Comparing methods with experiment: heat capacity at 300 K

### quartz-type GaAsO4
| source | value | notes |
|---|---|---|
| r²SCAN | 106.2 J/(K mol GaAsO4) | calculated |
| measured | 118.26 J/(mol K) | heat capacity, 298 K |

### ε-TaN (P-62m)
| source | value | notes |
|---|---|---|
| first-order quasi-harmonic phonons in HSE06 (with r2SCAN's k-mesh correction) | 35.8 J/(K mol TaN) | calculated |
| r2SCAN, quasi-harmonic to first order, at constant pressure, with the electrons' part, if any | 36.4 J/(K mol TaN) | calculated |
| r²SCAN | 36.4 J/(K mol TaN) | calculated |
| measured | 41 J/(mol K) | heat capacity, ε, hexagonal |

### α-AlF3 (R-3c)
| source | value | notes |
|---|---|---|
| PET-OMAD-S (machine-learned potential) | 76.6 J/(K mol AlF3) | calculated |
| PBEsol | 75.88 J/(K mol AlF3) | calculated |
| r²SCAN | 74.08 J/(K mol AlF3) | calculated |
| measured | 75.122 J/(mol K) | heat capacity, 298.15 K |

### V2B3 (Cmcm)
| source | value | notes |
|---|---|---|
| r²SCAN | 80 J/(K mol V2B3) | calculated |
| measured | 83 J/(mol K) | heat capacity, 298 K |

### tetragonal WSi2 (I4/mmm)
| source | value | notes |
|---|---|---|
| r²SCAN | 64.5 J/(K mol WSi2) | calculated |
| r2SCAN, quasi-harmonic to first order, at constant pressure, with the electrons' part, if any | 64.5 J/(K mol WSi2) | calculated |
| measured | 64.27 J/(mol K) | heat capacity, 298.15 K |

### SrAl2O4 (P21)
| source | value | notes |
|---|---|---|
| r²SCAN | 123.2 J/(K mol SrAl2O4) | calculated |
| measured | 119.03 J/(mol K) | heat capacity, 298 K |

### alpha-PbO2
| source | value | notes |
|---|---|---|
| r²SCAN | 61.8 J/(K mol PbO2) | calculated |
| measured | 14.87 cal/(mol K) | heat capacity, α (columbite) |

### perovskite GdVO3
| source | value | notes |
|---|---|---|
| r2SCAN+U | 99 J/(K mol GdVO3) | calculated |
| r2SCAN, quasi-harmonic to first order, at constant pressure, with the electrons' part, if any | 101 J/(K mol GdVO3) | calculated |
| measured | 98.4 J/(mol K) | heat capacity, 298 K |